{"formula": "MgRh3", "sg": "Imm2", "xc": "r2SCAN with spin-orbit coupling", "average spin splitting at the Fermi level (r2SCAN) [meV]": 36}
{"formula": "Rh6TlAs4", "sg": "P-6m2", "xc": "r2SCAN with spin-orbit coupling", "average spin splitting at the Fermi level (r2SCAN) [meV]": 33}
{"formula": "La2NiOsSi6", "sg": "Amm2", "xc": "r2SCAN with spin-orbit coupling", "average spin splitting at the Fermi level (r2SCAN) [meV]": 58}
{"formula": "WNi3Si4", "sg": "R3", "xc": "r2SCAN with spin-orbit coupling", "average spin splitting at the Fermi level (r2SCAN) [meV]": 65}